First-principles data

At the r²SCAN + spin-orbit coupling level, holes in K4UO5 (space group P-1) (remark: The holes are so heavy that they may hop rather than move in bands, which the calculation assumes) shows a peak thermoelectric power factor per relaxation time at room temperature of 3.5 ×10¹⁰ W/(m K² s), a peak thermoelectric power factor per relaxation time at 600 K of 2.8 ×10¹⁰ W/(m K² s) and a peak thermoelectric power factor per relaxation time at 900 K of 2.2 ×10¹⁰ W/(m K² s).
According to r²SCAN + spin-orbit coupling, conduction electrons in potassium hexacyanoplatinate(IV) (space group P-31m) (remark: The electrons are so heavy that they may hop rather than move in bands, which the calculation assumes) has a peak thermoelectric power factor per relaxation time at room temperature of 6.1 ×10¹⁰ W/(m K² s), a peak thermoelectric power factor per relaxation time at 600 K of 4.1 ×10¹⁰ W/(m K² s) and a peak thermoelectric power factor per relaxation time at 900 K of 2.9 ×10¹⁰ W/(m K² s).
According to HSE06 + spin-orbit coupling, p-type transport in lead diselenide (space group I4/mcm) has a peak thermoelectric power factor per relaxation time at room temperature of 8.5 ×10¹⁰ W/(m K² s), a peak thermoelectric power factor per relaxation time at 600 K of 25 ×10¹⁰ W/(m K² s) and a peak thermoelectric power factor per relaxation time at 900 K of 42 ×10¹⁰ W/(m K² s).
At the r²SCAN + spin-orbit coupling level, p-type transport in skutterudite cobalt triarsenide (space group Im-3) (remark: The undoped crystal's own electrons and holes change the coefficient by 10 μV/K or more up to 10¹⁹ per cm³ at 600 K and up to 10¹⁹ at 900 K, and the second set's often at heavier doping and lower temperature too. Those values hang on the gap, and on giving electrons and holes the same relaxation time. r2SCAN usually makes a gap too narrow. HSE06 gives these bands a gap of 0.58 eV) shows a peak thermoelectric power factor per relaxation time at room temperature of 0.87 ×10¹⁰ W/(m K² s), a peak thermoelectric power factor per relaxation time at 600 K of 2.9 ×10¹⁰ W/(m K² s) and a peak thermoelectric power factor per relaxation time at 900 K of 5.7 ×10¹⁰ W/(m K² s).
According to r²SCAN + spin-orbit coupling, p-type transport in YAg3Se3 (space group R-3) (remark: The undoped crystal's own electrons and holes change the coefficient by 10 μV/K or more up to 10¹⁸ per cm³ at 900 K, and the second set's often at heavier doping and lower temperature too. Those values hang on the gap, and on giving electrons and holes the same relaxation time. r2SCAN usually makes a gap too narrow. HSE06 gives these bands a gap of 1.49 eV) has a peak thermoelectric power factor per relaxation time at room temperature of 11 ×10¹⁰ W/(m K² s), a peak thermoelectric power factor per relaxation time at 600 K of 26 ×10¹⁰ W/(m K² s) and a peak thermoelectric power factor per relaxation time at 900 K of 37 ×10¹⁰ W/(m K² s).
According to r²SCAN + spin-orbit coupling, electrons in Ca2MgTeO6 (space group P21/c) has a peak thermoelectric power factor per relaxation time at room temperature of 3.1 ×10¹⁰ W/(m K² s), a peak thermoelectric power factor per relaxation time at 600 K of 8.4 ×10¹⁰ W/(m K² s) and a peak thermoelectric power factor per relaxation time at 900 K of 15 ×10¹⁰ W/(m K² s).
According to HSE06 + spin-orbit coupling, electrons in Na2SrMg(PO4)2 (space group C2/c) has a peak thermoelectric power factor per relaxation time at room temperature of 2.8 ×10¹⁰ W/(m K² s), a peak thermoelectric power factor per relaxation time at 600 K of 8.1 ×10¹⁰ W/(m K² s) and a peak thermoelectric power factor per relaxation time at 900 K of 15 ×10¹⁰ W/(m K² s).
According to r²SCAN + spin-orbit coupling, electrons in C4H6FKN2O6S (space group P-1) (remark: The electrons are so heavy that they may hop rather than move in bands, which the calculation assumes) has a peak thermoelectric power factor per relaxation time at room temperature of 3.1 ×10¹⁰ W/(m K² s), a peak thermoelectric power factor per relaxation time at 600 K of 2.4 ×10¹⁰ W/(m K² s) and a peak thermoelectric power factor per relaxation time at 900 K of 1.8 ×10¹⁰ W/(m K² s).